Calculated properties

compound  space group  theory  remark  result
MgMn2B4  Immm  r2SCAN  -  cell volume V 124.5 Å³; number of formula units Z 2; volume per atom 8.890 Å³
MnB2  P6/mmm  PBE  not the ground state  cell volume V (3 atoms) 22.63 Å³; volume per atom 7.544 Å³
Ca3BiI3  Pm-3m  r2SCAN+rVV10  -  cell volume V (Z = 1) 257.9 Å³
InB4NP4  R3m  HSE06  -  cell volume V (hexagonal axes, 30 atoms) 377.1 Å³
Ta4TiVFe2  P4/mmm  PBEsol  -  cell volume V 118.7 Å³; number of atoms in the cell 8
SrO  P63/mmc  N12  -  cell volume V 79.53 Å³; number of atoms in the cell 4; volume per atom 19.88 Å³
Cd3SiAs3  P2/c  r2SCAN+rVV10  -  cell volume V (28 atoms) 698.6 Å³
Ga2TaO3  P2  r2SCAN  -  cell volume V (60 atoms) 829.2 Å³
PtCu2Ga  P4/mmm  r2SCAN-L  -  cell volume V 53.77 Å³; number of atoms in the cell 4
BeZn3Se4  I-42m  PBEsol  -  cell volume V (Z = 2) 334.3 Å³
wakefieldite (YVO4)  -  LDA  -  cell volume V (Z = 4) 303.1 Å³
TlSn2SbO8  Imm2  r2SCAN+rVV10  -  cell volume V (Z = 2) 299.5 Å³
LiH2SeI  Pmma  optB86b-vdW  -  cell volume V 206.9 Å³; number of atoms in the cell 10
Y2ZrSiO7  Cm  r2SCAN+rVV10  -  cell volume V 318.0 Å³; number of formula units Z 2
ScRuCo2C  P4/mmm  HSE06  doubtful  cell volume V (Z = 1) 60.61 Å³
Sc4Ir2In  C2/m  PBEsol  -  cell volume V 271.9 Å³; number of atoms in the cell 14
Ca5TaN5  Pbcm  r2SCAN  -  cell volume V (Z = 4) 714.6 Å³; volume per atom 16.24 Å³
Sn2Ge3C  Cm  HSE12s  -  cell volume V (Z = 2) 262.3 Å³
Be2Si2AsP3  C2  PBEsol  -  cell volume V (16 atoms) 272.1 Å³
Ca2PI  R-3m  r2SCAN+rVV10  -  cell volume V (hexagonal axes) 350.6 Å³; number of formula units Z 3
In7As5Sb2  I-4m2  AM05  -  cell volume V 846.9 Å³; number of formula units Z 2
Sc4IrAu2Zn  R-3m  HSE06  -  cell volume V (hexagonal axes) 447.2 Å³; number of atoms in the cell 24
NaDyS2  R-3m  rev-vdW-DF2  -  cell volume V (hexagonal axes) 268.1 Å³; number of atoms in the cell 12
Na2Cd2PBi  Cm  r2SCAN  -  cell volume V 307.4 Å³; number of atoms in the cell 12